DFT results

Q: What does r²SCAN give for Ba2Ca2Sn2As3P (space group No. 8)?
A: The cell volume V is 601.9 Å³ and the number of atoms in the cell is 20.

Task: estimate the HSE06 result for wurtzite SiC.
Answer: cell volume V (4 atoms) 41.07 Å³

Q: What does r²SCAN give for AlB2-type YB2 (space group No. 191)?
A: The cell volume V (3 atoms) is 36.43 Å³.

Task: estimate the PBEsol+U result for Y3PdIn5 (space group No. 189).
Answer: cell volume V (9 atoms) 209.5 Å³

Q: What does r²SCAN give for Cr6N2AsP (space group I-42m) (remark: doubtful)?
A: The cell volume V is 220.8 Å³, the number of atoms in the cell is 20 and the volume per atom is 11.04 Å³.

Task: estimate the WC result for Co2AgCu (space group No. 187).
Answer: cell volume V 49.81 Å³ and number of formula units Z 1

Task: estimate the r²SCAN result for Zr3Co8Al (space group No. 160).
Answer: cell volume V (hexagonal axes, 36 atoms) 485.3 Å³

Q: What does r²SCAN give for Mn4AuAl5 (space group No. 123) (remark: doubtful)?
A: The cell volume V (10 atoms) is 139.9 Å³.

Task: estimate the PBE result for TiSnS2Se2 (space group No. 8).
Answer: cell volume V 582.4 Å³ and number of atoms in the cell 24

Q: What does r²SCAN give for Al3BP3Sb (space group No. 25)?
A: The cell volume V is 321.3 Å³ and the number of formula units Z is 2.

Task: estimate the RPBE result for WC-type NbN.
Answer: cell volume V 22.17 Å³ and number of formula units Z 1

Q: What does LDA give for RbLuS2 (space group R-3m)?
A: The cell volume V (hexagonal axes, Z = 3) is 291.7 Å³.